Calculated properties

Task: estimate the r²SCAN result for Na₂InAlS₄ (space group #82).
Answer: cell volume V 389.8 Å³ and number of formula units Z 2

Q: What does MACE-MPA-0 (machine-learned potential) give for ordered InTe₀.₂₅Se₀.₅S₀.₂₅ (space group #8)?
A: The cell volume V is 486.4 Å³ and the number of atoms in the cell is 16.